Compound  Symmetry  Functional  Result
TaIr2Co  Ama2  r²SCAN  ρ_calc 18.51 g/cc; average nearest-neighbor distance ⟨d_NN⟩ 2.618 Å; a-axis lattice constant 4.379 Å; lattice parameter b 9.454 Å; length of lattice vector c 5.411 Å; average nearest-neighbor distance around Ta (CN = 12) 2.719 Å
EuOs2P2 (europium osmium phosphide)  I4/mmm, no. 139  r²SCAN  europium 5d density of states at the Fermi energy per eV per europium atom 0.26; europium 4f density of states at the Fermi energy per eV per europium atom 0.59; osmium 5d density of states at the Fermi energy per eV per osmium atom 0.40; phosphorus 3p density of states at the Fermi energy per eV per phosphorus atom 0.20